C3H15Cl3MnNO3P (space group P21, No. 4)
functional: r2SCAN+rVV10
onset of opposite-spin states below the top of the valence band: 1.91 eV
energy separation between the spin-up and spin-down conduction band minima: 0.06 eV

Be3 Pd1 Pt2 (space group P-3m1, No. 164)
functional: r²SCAN
interband part of Im ε(ω) at a photon energy of 0.5 eV: 53
interband part of Im ε(ω) at a photon energy of 0.75 eV: 26
interband part of Im ε(ω) at a photon energy of 1 eV: 18
interband part of Im ε(ω) at a photon energy of 1.25 eV: 14
interband part of Im ε(ω) at a photon energy of 1.5 eV: 14
interband part of Im ε(ω) at a photon energy of 2 eV: 12

Cd4 Mg1 Te5 (space group I-4m2, No. 119), Li substitutional on Mg (Li_Mg), in the growth environment that most promotes this defect
functional: r2SCAN+rVV10 with HSE06 band edges
defect formation energy ΔHD,q (q = +1, EF = EV): 1.28 eV
defect formation energy ΔHD,q (q = 0, EF = EV): 1.07 eV
defect formation energy ΔHD,q (q = -1, EF = EV): 1.15 eV

Be1 Cd1 Ge2 P4 (space group I-4, No. 82), Ge antisite on the Cd site (Ge_Cd)
functional: HSE
remark: further charges may be stable
(2+/+) charge transition level above the VBM: 1.30 eV
(2+/+) charge transition level below the CBM: 0.42 eV
(+/0) charge transition level above the VBM: 1.47 eV
(+/0) charge transition level below the CBM: 0.25 eV

BeZn4Se5 (space group R3m)
functional: r²SCAN
wavenumber of the lowest-lying optical phonon at the Brillouin zone centre (negative if imaginary): 40.52 cm-1
average lattice thermal conductivity at 300 K: 14.09 W/(m K)
lattice thermal conductivity perpendicular to the c axis at 300 K: 15.10 W/(m K)
average lattice thermal conductivity of the isotopically pure crystal at 300 K: 14.81 W/(m K)

As1 In5 N1 P3 (space group Imm2, No. 44), -3% [100] uniaxial strain, lateral dimensions fixed
functional: SevenNet-l3i5 (machine-learned potential)
wavenumber of the lowest-lying optical phonon at the Brillouin zone centre (negative if imaginary): 47.40 cm-1

Ni6ZnB3 (space group Cmc21)
functional: r²SCAN
product of resistivity and electron mean free path along the least favourable axis: 34.9 ×10⁻¹⁶ Ω m²

Co1 F6 Pa1 (space group R-3, No. 148)
functional: r2SCAN+U
electron occupation of the 2p subshell per fluorine atom: 5.5
F 2p-band center vs. VBM (occupied states): -6.68 eV